First-principles data

With r²SCAN, we obtain for Na6PdCl8 (Fm-3m, no. 225) an effective mass of electrons of 3.90 mₑ. Calculations on 10H-ZnS (+0.75% shear strain between [11-20] and [1-100]) with PBEsol yield an effective mass of electrons of 0.17 mₑ. When unstrained ZnS (phase not stated) is measured, the electron mass is 0.28 m_e (at Γ). Calculations on CaSnCl4 (C2/m, no. 12) (on the lattice of CaSnBr4) with HSE06 yield an effective mass of electrons of 0.97 mₑ. Calculations on K3PmEr2Te6 (C2/m) with r²SCAN+rVV10 yield an effective mass of electrons of 0.48 mₑ. Calculations on UB12H12 (P31c, no. 159) with r²SCAN yield an effective mass of electrons of 4.50 mₑ. Calculations on HfO2 (Pbcn, no. 60) (+0.75% uniaxial strain along [001]) with PBEsol yield an effective mass of electrons of 0.96 mₑ. With r²SCAN, we obtain for K2Li2HfTe4 (C222) an effective mass of electrons of 1.03 mₑ. With r²SCAN+rVV10, we obtain for CuNBr (P21/c) an effective mass of electrons of 1.10 mₑ. With r²SCAN, we obtain for chalcopyrite MgGeP2 (+3% biaxial strain in the (001) plane, other dimensions held) (remark: doubtful) an effective mass of electrons of 0.37 mₑ. With r²SCAN+D4, we obtain for Cs2LiAgThO4 (Cm, no. 8) an effective mass of electrons of 0.72 mₑ. Calculations on KNaFeCl4 (P21, no. 4) with r²SCAN+U+rVV10 yield an effective mass of electrons of 27.00 mₑ. Calculations on Zr3GeO8 (I-42m, no. 121) with r²SCAN, without spin-orbit coupling, over all directions yield an effective mass of electrons of 1.52 mₑ. With r²SCAN+rVV10, we obtain for C8H12O3 (P-1) an effective mass of electrons of 28.00 mₑ. With r²SCAN, we obtain for BaAlF5 (C2/c, no. 15) an effective mass of electrons of 0.93 mₑ. Calculations on CuHg2AlTe4 (Cm, no. 8) with HISS yield an effective mass of electrons of 0.10 mₑ. With r²SCAN+rVV10, we obtain for SmBi3S6 (P21/m, no. 11) an effective mass of electrons of 0.88 mₑ.